* AuCuRu4Sc6 (I4/mmm, #139), +4.5% shear strain between [100] and [001]: r²SCAN mean nearest-neighbour distance 2.704 Å, distance from copper to the closest atom in its first coordination shell 2.828 Å, longest Cu–neighbour distance in the first coordination sphere 3.253 Å
* PtAu3 (Pmmm), (110) surface, 11.6 Å film: r²SCAN mean nearest-neighbour distance 2.832 Å, slab thickness d between the centres of the outermost atoms 9.564 Å, minimum nearest-neighbour distance 2.797 Å
* Al2CoNi2(001) surface (I4/mmm, #139), 7.2 Å film: r²SCAN mean nearest-neighbour distance 2.414 Å, slab thickness d between the centres of the outermost atoms 5.649 Å, minimum nearest-neighbour distance 2.402 Å
* C11b PdZr2, +3% shear strain between [110] and [001]: r²SCAN mean nearest-neighbour distance 2.848 Å, distance from zirconium to the closest atom in its first coordination shell 2.848 Å, longest Zr–neighbour distance in the first coordination sphere 3.702 Å
* Nb4ZrB6 (Cmmm), on the lattice of Nb4VB6: r²SCAN mean nearest-neighbour distance 2.085 Å, mean distance d_avg of the 12 nearest atoms from the Zr site 2.456 Å
* ordered Ga0.25Al0.75P (Pmm2, #25), +1.5% biaxial strain in the (100) plane, other dimensions held: GGA-PBEsol mean nearest-neighbour distance 2.384 Å, distance from gallium to the closest atom in its first coordination shell 2.381 Å, longest Ga–neighbour distance in the first coordination sphere 2.391 Å
* AlCoCu2(11-20) surface (R3m, #160), 5.2 Å film: GGA-PBEsol mean nearest-neighbour distance 2.387 Å, slab thickness d between the centres of the outermost atoms 4.288 Å, minimum nearest-neighbour distance 2.335 Å
* HfSb2 (P4/nmm), +6.75% shear strain between [110] and [001]: r²SCAN mean nearest-neighbour distance 2.961 Å, distance from hafnium to the closest atom in its first coordination shell 3.002 Å, longest Hf–neighbour distance in the first coordination sphere 3.149 Å
* AgZn2Zr (Amm2, #38), on the lattice of MgZrZn2: GGA-PBEsol mean nearest-neighbour distance 2.700 Å, mean distance d_avg of the 13 nearest atoms from the Ag site 2.986 Å
* CsLiSnF6 (P312), on the lattice of CsLiTiF6: r²SCAN mean nearest-neighbour distance 2.079 Å, mean distance d_avg of the 6 nearest atoms from the Sn site 1.971 Å
* AgLuPd2 (P4/mmm, #123), on the lattice of ScPd2Ag: r²SCAN mean nearest-neighbour distance 2.808 Å, mean distance d_avg of the 12 nearest atoms from the Lu site 2.847 Å
* SbSc2Se (R3m, #160), on the lattice of Sc2SbTe: r²SCAN mean nearest-neighbour distance 2.936 Å, mean distance d_avg of the 6 nearest atoms from the Se site 2.970 Å
* BaLuO2Cl (P4mm), on the lattice of BaLaO2Cl: r²SCAN mean nearest-neighbour distance 2.418 Å, mean distance d_avg of the 4 nearest atoms from the Lu site 2.267 Å
* CNNbTi (P2/m, #10), on the lattice of VTiCN: GGA-PBEsol mean nearest-neighbour distance 2.064 Å, mean distance d_avg of the 6 nearest atoms from the Nb site 2.121 Å
* N3Ti4(100) surface (I4/mmm, #139), 4.2 Å film: r²SCAN mean nearest-neighbour distance 2.053 Å, slab thickness d between the centres of the outermost atoms 2.353 Å, minimum nearest-neighbour distance 2.005 Å
* La5Ga2 (C2/c), (001) surface, 8.7 Å film: r²SCAN mean nearest-neighbour distance 3.072 Å, slab thickness d between the centres of the outermost atoms 7.145 Å, minimum nearest-neighbour distance 2.951 Å
* monoclinic Cu2GeS3 (Cc, #9), +1.12% shear strain between [001] and [010]: HSE mean nearest-neighbour distance 2.244 Å, distance from germanium to the closest atom in its first coordination shell 2.186 Å, longest Ge–neighbour distance in the first coordination sphere 2.330 Å
* As3BiGa4 (P-43m, #215), +3% shear strain between [001] and [110]: GGA-PBEsol mean nearest-neighbour distance 2.506 Å
* Ge6InTe8 (R-3, #148), nanosheet, 1 layer: r²SCAN+rVV10 mean nearest-neighbour distance 2.688 Å, vertical distance between the top and bottom atoms 3.413 Å, cell length a 9.638 Å
* CsPdRbSe2(100) surface (Imm2, #44), 3.8 Å film: r²SCAN mean nearest-neighbour distance 2.787 Å, slab thickness d between the centres of the outermost atoms 3.112 Å, minimum nearest-neighbour distance 2.300 Å
* CaSe2SnSr2Te2 (P2/m, #10), +2.4% shear strain between [001] and [010]: r²SCAN mean nearest-neighbour distance 3.140 Å, distance from tin to the closest atom in its first coordination shell 3.135 Å, longest Sn–neighbour distance in the first coordination sphere 3.184 Å
* NbSiY(001) surface (P4/nmm, #129), 15.4 Å film: r²SCAN mean nearest-neighbour distance 2.800 Å, slab thickness d between the centres of the outermost atoms 13.05 Å, minimum nearest-neighbour distance 2.710 Å
* Ru3Sc4Si, slab model of the (110) surface, about 9 Å thick (on the ordered crystal's own axes), with Ni for the outermost Ru: GGA-PBEsol mean nearest-neighbour distance 2.603 Å, vertical distance between the top and bottom atoms 7.505 Å, distance from a substituent to the closest unsubstituted atom of the slab 2.478 Å
* Ca5P8 (C2/m, #12), +2% biaxial strain in the (001) plane, other dimensions held: HSE mean nearest-neighbour distance 2.464 Å, distance from phosphorus to the closest atom in its first coordination shell 2.155 Å, longest P–neighbour distance in the first coordination sphere 2.294 Å